formula; symmetry; system; theory; calculated smallest valence-to-conduction band gap at the same k-point [eV]
Al4PAs2Sb; R3m, No. 160; uniaxial strain ε = +3% along [0001]; SCAN; 0.912
GaAl2P3; Cmc21, No. 36; -; B3LYP; 3.092